{"compound": "rhombohedral Ba4BiO6", "space_group": "R-3c", "method": "r2SCAN", "unit cell volume (hexagonal axes) [Å³]": 1261, "number of atoms in the cell": 66}
{"compound": "Nb2FeCo3", "space_group": "P63/mmc", "method": "PBEsol", "volume of the unit cell [Å³]": 147.4, "number of atoms in the cell": 12}
{"compound": "tetragonal Fe2CoPd", "space_group": "P4/mmm", "method": "LDA", "cell volume [Å³]": 46.70, "number of atoms in the cell": 4}
{"compound": "tetragonal Hf2CoCuSn2", "space_group": "I-42d", "method": "r2SCAN", "unit cell volume (24 atoms) [Å³]": 456.0}
{"compound": "monoclinic Fe5Ge2", "space_group": "C2/m", "method": "r2SCAN", "cell volume (Z = 2) [Å³]": 174.9}
{"compound": "Zr2Si4C5Ge", "space_group": "P3m1", "method": "r2SCAN+rVV10", "unit cell volume [Å³]": 156.9, "number of atoms in the cell": 12}
{"compound": "hexagonal NbC", "space_group": "P-6m2", "method": "PET-OMat-S (machine-learned potential)", "volume of the unit cell (2 atoms) [Å³]": 23.51}
{"compound": "Au4Sn3Sb", "space_group": "I4/mmm", "method": "PBEsol", "unit cell volume (16 atoms) [Å³]": 360.3}
{"compound": "monoclinic Cs2Ag2PbBr6", "space_group": "C2/m", "method": "r2SCAN+rVV10", "cell volume (Z = 2) [Å³]": 802.8}
{"compound": "ScTiNi", "space_group": "P-62m", "method": "PBEsol", "volume of the conventional unit cell (Z = 3) [Å³]": 146.9}
{"compound": "tetragonal NiAg2Cu4", "space_group": "I4mm", "method": "r2SCAN", "volume of the conventional unit cell (Z = 2) [Å³]": 181.3, "volume per atom [Å³]": 12.95}
{"compound": "ThTe2", "space_group": "R-3m", "method": "r2SCAN+rVV10", "unit cell volume (hexagonal axes) [Å³]": 364.9, "number of atoms in the cell": 9, "volume per atom [Å³]": 40.55}
{"compound": "triclinic Cd2HgSeTe2", "space_group": "P1", "method": "PBEsol0", "conventional cell volume (6 atoms) [Å³]": 190.7}
{"compound": "tetragonal Nb21S8", "space_group": "I4/m", "method": "r2SCAN", "unit cell volume [Å³]": 955.3, "number of formula units Z": 2, "volume per atom [Å³]": 16.47}
{"compound": "triclinic MnGeF6", "space_group": "P-1", "method": "HISS", "unit-cell volume (8 atoms) [Å³]": 111.1, "volume per atom [Å³]": 13.89}
{"compound": "hexagonal WC", "space_group": "P-6m2", "method": "SevenNet-l3i5 (machine-learned potential)", "conventional cell volume [Å³]": 21.19, "number of atoms in the cell": 2, "volume per atom [Å³]": 10.60}